[G0W0+BSE] trigonal NaPtO₆I (P312): excitation energy of the lowest-lying bright excitonic state = 3.082 eV